DFT results

Boltzmann equation in r²SCAN run on ordered BeTe0.5S0.5 [No. 122] finished: Wigner coherence term as a fraction of the total lattice thermal conductivity at 300 K (r2SCAN, Boltzmann transport) = 0.00 %, ratio of largest to smallest principal lattice thermal conductivity at 300 K from the phonon Boltzmann equation at the r²SCAN level = 1.12, 300 K lattice thermal conductivity (LTC) in the lowest-κ direction from r2SCAN Boltzmann transport calculations = 30.81 W m-1 K-1, mean relative phonon linewidth at 300 K (BTE, r2SCAN) = 0.40 %, average lattice thermal conductivity at 300 K (r2SCAN) = 32.1 W m-1 K-1
Boltzmann equation in r²SCAN run on NaScCl4 [Pbcn] finished: Wigner coherence term as a fraction of the total lattice thermal conductivity at 300 K (r2SCAN, Boltzmann transport) = 35.00 %, ratio of largest to smallest principal lattice thermal conductivity at 300 K from the phonon Boltzmann equation at the r²SCAN level = 1.74, 300 K lattice thermal conductivity (LTC) in the lowest-κ direction from r2SCAN Boltzmann transport calculations = 0.63 W m-1 K-1, mean relative phonon linewidth at 300 K (BTE, r2SCAN) = 5.90 %, average lattice thermal conductivity at 300 K (r2SCAN) = 0.80 W m-1 K-1
Boltzmann equation in r²SCAN run on ScGaO3 [No. 185] finished: Wigner coherence term as a fraction of the total lattice thermal conductivity at 300 K (r2SCAN, Boltzmann transport) = 6.24 %, ratio of largest to smallest principal lattice thermal conductivity at 300 K from the phonon Boltzmann equation at the r²SCAN level = 1.04, lowest directional κ_L at 300 K (r2SCAN) = 12.8 W m-1 K-1, mean relative phonon linewidth at 300 K (BTE, r2SCAN) = 1.74 %, direction-averaged lattice contribution to the thermal conductivity at 300 K from Boltzmann transport theory at the r2SCAN level = 13.03 W m-1 K-1
Boltzmann equation in r²SCAN run on forsterite (Mg2SiO4) [No. 62] finished: Wigner coherence term as a fraction of the total lattice thermal conductivity at 300 K (r2SCAN, Boltzmann transport) = 5.00 %, mean relative phonon linewidth at 300 K (BTE, r2SCAN) = 1.20 %
Boltzmann equation in r²SCAN run on ZnInPSe [No. 160] finished: Wigner coherence term as a fraction of the total lattice thermal conductivity at 300 K (r2SCAN, Boltzmann transport) = 0.48 %, ratio of largest to smallest principal lattice thermal conductivity at 300 K from the phonon Boltzmann equation at the r²SCAN level = 1.15, 300 K lattice thermal conductivity (LTC) in the lowest-κ direction from r2SCAN Boltzmann transport calculations = 13.44 W m-1 K-1, mean relative phonon linewidth at 300 K (BTE, r2SCAN) = 0.77 %, direction-averaged lattice contribution to the thermal conductivity at 300 K from Boltzmann transport theory at the r2SCAN level = 14.82 W m-1 K-1
Boltzmann equation in r²SCAN run on Y2O2(O2) [C2/m] finished: Wigner coherence term as a fraction of the total lattice thermal conductivity at 300 K (r2SCAN, Boltzmann transport) = 1.00 %, maximum-to-minimum directional phonon thermal conductivity ratio at 300 K from the r²SCAN functional = 1.21, lowest directional κ_L at 300 K (r2SCAN) = 15.47 W m-1 K-1, average frequency-normalised phonon broadening at 300 K at the r2SCAN level = 1.2 %, direction-averaged lattice contribution to the thermal conductivity at 300 K from Boltzmann transport theory at the r2SCAN level = 17.48 W m-1 K-1
Boltzmann equation in r²SCAN+rVV10 run on AgInAl4Te8 [No. 5] finished: Wigner coherence term as a fraction of the total lattice thermal conductivity at 300 K (r2SCAN, Boltzmann transport) = 2.74 %, ratio of largest to smallest principal lattice thermal conductivity at 300 K from the phonon Boltzmann equation at the r²SCAN level = 1.05, 300 K lattice thermal conductivity (LTC) in the lowest-κ direction from r2SCAN Boltzmann transport calculations = 2.30 W m-1 K-1, mean relative phonon linewidth at 300 K (BTE, r2SCAN) = 1.10 %, direction-averaged lattice contribution to the thermal conductivity at 300 K from Boltzmann transport theory at the r2SCAN level = 2.37 W m-1 K-1
Boltzmann equation in r²SCAN run on monoclinic ZnSiO3 pyroxene finished: Wigner coherence term as a fraction of the total lattice thermal conductivity at 300 K (r2SCAN, Boltzmann transport) = 17.40 %, ratio of largest to smallest principal lattice thermal conductivity at 300 K from the phonon Boltzmann equation at the r²SCAN level = 2.53, 300 K lattice thermal conductivity (LTC) in the lowest-κ direction from r2SCAN Boltzmann transport calculations = 2.19 W m-1 K-1, mean relative phonon linewidth at 300 K (BTE, r2SCAN) = 3.09 %, direction-averaged lattice contribution to the thermal conductivity at 300 K from Boltzmann transport theory at the r2SCAN level = 3.31 W m-1 K-1, r²SCAN κ_l,avg at T = 300 K and grain size d = 20 nm = 2.2 W m-1 K-1
Boltzmann equation in r²SCAN run on AgGaAl4S8 [No. 111] finished: Wigner coherence term as a fraction of the total lattice thermal conductivity at 300 K (r2SCAN, Boltzmann transport) = 6.11 %, average frequency-normalised phonon broadening at 300 K at the r2SCAN level = 1.7 %, direction-averaged lattice contribution to the thermal conductivity at 300 K from Boltzmann transport theory at the r2SCAN level = 3.58 W m-1 K-1
Boltzmann equation in r²SCAN+D4 run on HfS2I2 [No. 12] finished: Wigner coherence term as a fraction of the total lattice thermal conductivity at 300 K (r2SCAN, Boltzmann transport) = 2.49 %, direction-averaged lattice contribution to the thermal conductivity at 300 K from Boltzmann transport theory at the r2SCAN level = 2.75 W m-1 K-1, mean phonon Γ/ω (r2SCAN+vdW, 300 K) = 2.1 %, 300 K lattice thermal conductivity (LTC) in the lowest-κ direction from r2SCAN Boltzmann transport calculations = 0.54 W m-1 K-1, r2SCAN+rVV10 anisotropy ratio (max/min) of the lattice thermal conductivity at 300 K = 7.8
Boltzmann equation in r²SCAN+rVV10 run on AgCuHgSiS4 [No. 82] finished: Wigner coherence term as a fraction of the total lattice thermal conductivity at 300 K (r2SCAN, Boltzmann transport) = 19.62 %, r2SCAN+rVV10 anisotropy ratio (max/min) of the lattice thermal conductivity at 300 K = 1.75, lowest directional κ_L at 300 K (r2SCAN+vdW) = 0.47 W m-1 K-1, mean phonon Γ/ω (r2SCAN+vdW, 300 K) = 4.9 %, direction-averaged lattice contribution to the thermal conductivity at 300 K from Boltzmann transport theory at the r2SCAN level = 0.71 W m-1 K-1
Boltzmann equation in r²SCAN+rVV10 run on HgZnSeS [No. 160] finished: Wigner coherence term as a fraction of the total lattice thermal conductivity at 300 K (r2SCAN, Boltzmann transport) = 4.89 %, ratio of largest to smallest principal lattice thermal conductivity at 300 K from the phonon Boltzmann equation at the r²SCAN level = 2.10, 300 K lattice thermal conductivity (LTC) in the lowest-κ direction from r2SCAN Boltzmann transport calculations = 0.98 W m-1 K-1, mean relative phonon linewidth at 300 K (BTE, r2SCAN) = 5.35 %, direction-averaged lattice contribution to the thermal conductivity at 300 K from Boltzmann transport theory at the r2SCAN level = 1.70 W m-1 K-1